First-principles data

Crystal	Space group	Theory	Result
rhodonite (Mn4CaSi5O15)	-	HSE06	calculated least direct gap 4.48 eV
Cd2MgTe3	Imm2	HSE06	calculated least direct gap 2.06 eV; calculated band gap with spin-orbit coupling 1.78 eV